## LaCuAuSi2 [I-4m2]
DFT-r2SCAN results
La-5d N(E_F) per eV per La atom: 0.37
La-4f N(E_F) per eV per La atom: 0.080
Cu-3d N(E_F) per eV per Cu atom: 0.10
Au-5d N(E_F) per eV per Au atom: 0.077
Si-3p N(E_F) per eV per Si atom: 0.25

## YPtAgAu [F-43m, No. 216]
DFT-r2SCAN results
Y-4d N(E_F) per eV per Y atom: 0.49
Pt-5d N(E_F) per eV per Pt atom: 0.20
Ag-4d N(E_F) per eV per Ag atom: 0.028
Au-5d N(E_F) per eV per Au atom: 0.051

## Ca2ZnSi3 [Fmmm, No. 69]
DFT-r2SCAN results
Ca-3d N(E_F) per eV per Ca atom: 0.50
Zn-3d N(E_F) per eV per Zn atom: 0.011
Si-3p N(E_F) per eV per Si atom: 0.19

## PdSb3 [Im-3, No. 204]
r2SCAN+rVV10 results
Pd-4d N(E_F) per eV per Pd atom: 0.42
Sb-5s N(E_F) per eV per Sb atom: 0.11
Sb-5p N(E_F) per eV per Sb atom: 0.44

## YRhAl4 [Cmcm, No. 63]
DFT-r2SCAN results
Y-4d N(E_F) per eV per Y atom: 0.42
Rh-4d N(E_F) per eV per Rh atom: 0.23
Al-3p N(E_F) per eV per Al atom: 0.19

## ZrTiSe4 [P2/m]
r2SCAN+rVV10 results
Zr-4d N(E_F) per eV per Zr atom: 0.026
Ti-3d N(E_F) per eV per Ti atom: 0.067
Se-4p N(E_F) per eV per Se atom: 0.014

## Ba4S [Pm-3m, No. 221]
r2SCAN+rVV10 results
Ba-5d N(E_F) per eV per Ba atom: 1.08
S-3p N(E_F) per eV per S atom: 0.064

## Sc4AuC2 [Cmcm, No. 63]
DFT-r2SCAN results
Sc-3d N(E_F) per eV per Sc atom: 0.60
Au-5d N(E_F) per eV per Au atom: 0.045
C-2p N(E_F) per eV per C atom: 0.14

## VW4Cr5 [P4/mmm]
DFT-r2SCAN results
V-3d N(E_F) per eV per V atom: 0.40
W-5d N(E_F) per eV per W atom: 0.16
Cr-3d N(E_F) per eV per Cr atom: 0.33

## La2AgZn2 [P4/mbm, No. 127]
DFT-r2SCAN results
La-5d N(E_F) per eV per La atom: 1.22
La-4f N(E_F) per eV per La atom: 0.14
Ag-4d N(E_F) per eV per Ag atom: 0.050
Zn-3d N(E_F) per eV per Zn atom: 0.011

## CaIrIn2 [Pnma, No. 62]
DFT-r2SCAN results
Ca-3d N(E_F) per eV per Ca atom: 0.18
Ir-5d N(E_F) per eV per Ir atom: 0.29
In-5s N(E_F) per eV per In atom: 0.025
In-5p N(E_F) per eV per In atom: 0.27

## BaZnGa [C2/m, No. 12]
DFT-r2SCAN results
Ba-5d N(E_F) per eV per Ba atom: 0.75
Zn-3d N(E_F) per eV per Zn atom: 0.011
Ga-4s N(E_F) per eV per Ga atom: 0.036
Ga-4p N(E_F) per eV per Ga atom: 0.51

## Ti5Mn4Ag [P4/mmm, No. 123]
DFT-r2SCAN results
Ti-3d N(E_F) per eV per Ti atom: 0.60
Mn-3d N(E_F) per eV per Mn atom: 0.74
Ag-4d N(E_F) per eV per Ag atom: 0.082

## Ba2Au3In4Bi [P-4m2, No. 115]
DFT-r2SCAN results
Ba-5d N(E_F) per eV per Ba atom: 0.48
Au-5d N(E_F) per eV per Au atom: 0.075
In-5s N(E_F) per eV per In atom: 0.040
In-5p N(E_F) per eV per In atom: 0.43
Bi-6s N(E_F) per eV per Bi atom: 0.020
Bi-6p N(E_F) per eV per Bi atom: 0.32

## HfFeAs [Pnma, No. 62]
DFT-r2SCAN results
Hf-5d N(E_F) per eV per Hf atom: 0.43
Fe-3d N(E_F) per eV per Fe atom: 0.61
As-4s N(E_F) per eV per As atom: 0.009
As-4p N(E_F) per eV per As atom: 0.063

## Hf9Mo4P [P63/mmc]
DFT-r2SCAN results
Hf-5d N(E_F) per eV per Hf atom: 0.54
Mo-4d N(E_F) per eV per Mo atom: 0.54
P-3p N(E_F) per eV per P atom: 0.052